Computed values

[r²SCAN] rhombohedral Ca2MnZnSb2F2 (R3m, rhombohedral): volume = 21.5 Å³ per atom